Computed values

According to r2SCAN+rVV10 with HSE06 band edges, tetragonal zinc tin arsenide (110) with a 1T-PdTe2(0001) overlayer (remark: this method failed a lab check: a barrier's change between two metals on one substrate) has an electron barrier of 0.24 eV and a hole barrier of 0.40 eV.

At the r2SCAN+rVV10 level, La3AlC3 [Pmma, No. 51] shows a volume of 22 Å³/atom.

According to r2SCAN, ScRh4Zn3 [R-3m, No. 166] has a bulk modulus of 181 GPa.

According to r2SCAN, the Zr2NiCu (111) surface [P21/m, No. 11] (ISPIN = 1) has a work function of 3.8 eV.

At the r2SCAN+rVV10 level, Fr3Ag2Br7 [I4/mmm, No. 139] shows a wavelength (dip in reflectance) of 520 nm and a reflectance (dip in reflectance) of 1 %.

According to LDA, Ag2Al2S3Se [C2, No. 5] has a calculated band gap of 1.5 eV.

According to r2SCAN+rVV10, Pb27Ti2RuO33 [P1] (remark: the magnetic order is undecided) has a magnetic moment of 0.0 μB/atom.

According to HSE06, the PtGaS (100) surface [P21, No. 4] (11.0 Å thin film) has a calculated band gap of 0.5 eV.

At the r2SCAN level, Sr3TeO4I2 [Amm2] shows an electrons per atom (filled shells, Te 5s) of 1.4, a band centre from the valence band top (filled shells, Te 5s) of -8.15 eV, an electrons per atom (filled shells, Te 5p) of 2.0, a band centre from the valence band top (filled shells, Te 5p) of -3.84 eV, an electrons per atom (filled shells, I 5p) of 5.7 and a band centre from the valence band top (filled shells, I 5p) of -1.52 eV.

According to r2SCAN, CsInO2 [Pna21] has a calculated band gap of 2.5 eV.

At the optB88-vdW level, MnGe2SSe2 [Imm2] shows a largest spin moment on one atom of 4.238 μB.

At the r2SCAN level, CaFeRhAs2 [I-4m2, No. 119] shows a field gradient Vzz (Ca) of -1.12 ×10²¹ V/m², a field gradient's asymmetry (Ca) of 0.12, a quadrupole coupling size (Ca) of 1.11 MHz, a highest NQR line (Ca) of 0.237 MHz, a field gradient Vzz (Fe) of 3.36 ×10²¹ V/m² and a field gradient's asymmetry (Fe) of 0.06.

At the r2SCAN level, Ta3Nb4In [P4/mmm, No. 123] shows a field gradient Vzz (Nb) of 3.09 ×10²¹ V/m², a field gradient's asymmetry (Nb) of 0.50, a quadrupole coupling size (Nb) of 23.9 MHz, a highest NQR line (Nb) of 3.90 MHz, a field gradient Vzz (In) of 0.60 ×10²¹ V/m² and a field gradient's asymmetry (In) of 0.00.

According to r2SCAN+U, SrCuF4 [Cmc21, No. 36] has a nearest neighbours (Cu–F) of 1.86 Å and a nearest neighbours (Sr–F) of 2.48 Å.

At the r2SCAN level, Sc3NiCu2 [Cmmm, No. 65] shows a formation energy of -0.3 eV/atom.

At the PBEsol level, ZrVGe [I4/mmm, No. 139] shows a lowest optical phonon at the zone centre (negative if imaginary) of 127.5 cm⁻¹.

At the r2SCAN level, NiIr2Ge3 [R-3c] shows a unscreened plasma energy of free electrons of 5.45 eV, a least unscreened plasma energy over polarisations of 4.51 eV, a lowest plasmon of 19.58 eV, a plasmonic quality −ε1/ε2 at 633 nm of 0.52, a sunlight absorbed by an opaque piece of 39 % and a daylight through a 10 nm film of 31 %.

According to r2SCAN, the BiNbReO6 (010) surface [Pna21, No. 33] has a surface energy of 1.0 J/m2.

According to r2SCAN, Hf6NiAl2 [P-62m] has a calculated band gap of 0.0 eV.

At the r2SCAN+rVV10 level, cubic strontium sulfide (100) with a monoclinic titanium monoxide (20-1) overlayer (remark: this method failed a lab check: work of separation) shows a work of separation of 0.821 J/m².

According to MACE-MPA-0 (machine-learned potential), BaSrZn2Ge2 [P-3m1, No. 164] has a formation energy of -0.5 eV/atom.

At the r2SCAN level, TaV2Fe3 [P4/mmm] shows a magnetic moment of 0.5 μB/atom.

At the r2SCAN level, MgAuZn11 [C2/m, No. 12] shows an interband ε2 (3 eV) of 10 and an interband ε2 (5 eV) of 2.3.

At the HSE06 level, RbK2Gd(PO4)2 [P-3m1, No. 164] shows a calculated least direct gap of 6.70 eV.

At the r2SCAN level, Mn8N [P42/mnm, No. 136] shows a plasma frequency of 3.52 eV, a rms Fermi velocity of 3.24 ×10⁵ m/s, a resistivity times mean free path of 14.4 ×10⁻¹⁶ Ω m², a lowest plasma frequency of 3.00 eV, a highest plasma frequency of 4.39 eV and a resistivity times mean free path along best axis of 10.1 ×10⁻¹⁶ Ω m².

According to r2SCAN+SOC, ZnSnP2 [P-4m2, No. 115] (remark: The undoped crystal's own electrons and holes change the coefficient by 10 μV/K or more up to 10¹⁸ per cm³ at 900 K, and the second set's often at heavier doping and lower temperature too. Those values hang on the gap, and on giving electrons and holes the same relaxation time. r2SCAN usually makes a gap too narrow. HSE06 gives these bands a gap of 1.27 eV) has a undoped Seebeck coefficient with scattering by density of states (600 K) of -662 μV/K and a undoped Seebeck coefficient with scattering by density of states (900 K) of -455 μV/K.

At the r2SCAN+rVV10 level, monoclinic strontium metaniobate (010) with a cubic iridium(110) overlayer shows a shortest distance across of 1.95 Å and an interface dipole of 0.922 eV.

At the r2SCAN level, Sr5B4SeO14 [P4/mnc] shows a calculated band gap of 3.0 eV.

At the r2SCAN+rVV10 with HSE06 band edges level, cubic rubidium chloride (110) deposited on cubic cadmium telluride (110), coincidence cell 2 shows a valence offset (film less substrate) of -3.13 eV and a conduction offset (film less substrate) of 1.87 eV.

At the r2SCAN level, VMoCr2 [F-43m, No. 216] shows a states at the Fermi level of 0.91 per eV per atom.

At the r2SCAN+rVV10 level, BaCuScTe3 [Cmcm, No. 63] shows a volume of 29 Å³/atom.

At the r2SCAN level, the (001) surface of CrB-type CaSi [Cmcm] (ending in CaSi over CaSi) shows a tensile surface stress averaged over directions of 1.8 N/m.